DFT results

C8H9BrOS [P-1] was studied in r2SCAN+rVV10, where its B_0 equals 12 GPa.

Within r2SCAN+SOC, Au4 In1 Sn3 [Pmm2] is found to have a formation energy per atom of -0.19 eV/atom.